Computed values

Task: estimate the r2SCAN result for monoclinic Sr₂NiPdTe₄ [No. 12].
Answer: conventional cell volume (16 atoms) 492.7 Å³

Q: What does PET-OMat-S (machine-learned potential) give for HfWN2 [P3m1]?
A: The volume of the unit cell (Z = 1) is 53.86 Å³.

Task: estimate the rVV10 result for rhombohedral TeS₂ [No. 166].
Answer: cell volume (hexagonal axes, Z = 3) 230.7 Å³

Q: What does r2SCAN give for hexagonal Ca₃Ag₃GeP₂ [No. 189]?
A: The unit cell volume is 182.7 Å³ and the number of atoms in the cell is 9.

Q: What does LDA give for TaNb3P4 [C2]?
A: The unit-cell volume is 244.9 Å³, the number of formula units Z is 2 and the volume per atom is 15.31 Å³.

Q: What does HSE06 give for trigonal MgZn₅Se₂Te₄ [No. 156]?
A: The cell volume V is 332.5 Å³ and the number of formula units Z is 1.

Task: estimate the r2SCAN result for tetragonal CdCu₄S₅ [No. 82].
Answer: volume of the unit cell (Z = 2) 372.6 Å³ and volume per atom 18.63 Å³

Q: What does optB86b-vdW give for rhombohedral HfSe₂ [No. 166]?
A: The volume of the unit cell (hexagonal axes) is 230.8 Å³ and the number of formula units Z is 3.

Task: estimate the PET-OMat-S (machine-learned potential) result for La2NiZnB [P4/mmm].
Answer: unit-cell volume 112.0 Å³ and number of atoms in the cell 5

Q: What does r2SCAN give for orthorhombic Ni₄B₃?
A: The cell volume V is 229.9 Å³ and the number of atoms in the cell is 28.

Q: What does optB86b-vdW give for monoclinic CuTe₂Cl [No. 14]?
A: The unit cell volume is 433.3 Å³ and the number of formula units Z is 4.

Q: What does mBEEF give for tetragonal InAl₂GaSb₄ [No. 82]?
A: The conventional cell volume (16 atoms) is 489.1 Å³ and the volume per atom is 30.57 Å³.